First-principles data

GFN1-xTB (tight binding) run on B₂NP in I-42d, +2% [100] uniaxial strain, lateral dimensions fixed finished: E(ε) − E(0) = 4.906 meV atom⁻¹, stress along the uniaxial loading direction (positive for tension) = 8.950 GPa